r2SCAN with HSE06 band edges gives the amorphous HfO2/crystalline Hf3YC4 interface, with 4.5 interfacial O atoms per nm² (remark: a learned potential made the glass; doubtful) a hole Schottky barrier of 4.494 eV.
r2SCAN with HSE06 band edges predicts that CoSc on amorphous Al2O3 (remark: a learned potential made the glass; doubtful) has a hole Schottky barrier of 4.91 eV.
r2SCAN with HSE06 band edges gives the amorphous HfO2/crystalline RhTa interface, with 4.5 interfacial O atoms per nm² (remark: a learned potential made the glass; doubtful) a hole Schottky barrier of 3.448 eV.
r2SCAN with HSE06 band edges predicts that largely disordered AlIr on amorphous Al2O3 with 4.5 O/nm² between them (remark: a learned potential made the glass; doubtful) has a hole Schottky barrier of 3.771 eV.